1. PtTeS on MoSeTe: r2SCAN+rVV10 with HSE06 band edges (remark: unreliable, as it has next to no gap; this method failed a lab check: barrier for holes) valence band step from the top layer to the bottom layer 1.12 eV
2. monolayer WSi2N4 stacked on monolayer WSeTe: r2SCAN+rVV10 with HSE06 band edges (remark: this method failed a lab check: barrier for holes) valence band step from the top layer to the bottom layer 1.10 eV